Computed values

## Al$_2$NP (P3m1, no. 156)
r2SCAN+D3(BJ) results
volume of the conventional unit cell: 162.7 Å³
number of formula units Z: 3

## InTaO$_2$F$_2$ (P4/mmm, no. 123)
HSE06 results
volume of the conventional unit cell (6 atoms): 99.84 Å³

## Fe6Co3SiGe2 (C2/m)
PBEsol results
remark: doubtful: it relaxed to a cell whose proportions differ from the given one's by over 8%
volume of the conventional unit cell: 266.7 Å³
number of atoms in the cell: 24

## copper germanium telluride (Cu$_2$GeTe$_3$) (Cc, no. 9)
PET-OMat-S (machine-learned potential) results
volume of the conventional unit cell (24 atoms): 661.5 Å³
volume per atom: 27.56 Å³

## ordered Cs$_{0.5}$K$_{0.5}$H (R3m, no. 160)
optB88-vdW results
volume of the conventional unit cell (hexagonal axes): 321.2 Å³
number of atoms in the cell: 12

## beta-tin germanium
PBEsol results
volume of the conventional unit cell: 73.40 Å³
number of atoms in the cell: 4

## Mn$_3$W$_2$Br$_{12}$ (P3, no. 143)
r2SCAN+U+rVV10 results
volume of the conventional unit cell: 476.5 Å³
number of atoms in the cell: 17
volume per atom: 28.03 Å³

## Ti$_4$CoNi$_3$Si$_4$ (Pm, no. 6)
PBEsol results
volume of the conventional unit cell (Z = 1): 153.1 Å³
volume per atom: 12.76 Å³